First-principles data

RPBE gives the monoclinic MgAg4In (100) surface (C2/m) (slab: large) a RPBE-calculated adsorption energy E_ads for H2O of -0.39 eV, a RPBE-calculated adsorption energy E_ads for NH3 of -0.56 eV and an E_ads(H2O) − E_ads(NH3) (RPBE) of 0.172 eV.